- Li₂BeGeO₄ (C222₁): AFQMC on cohesion (against r2SCAN+rVV10) AFQMC correction to the cohesive energy -0.07 eV atom⁻¹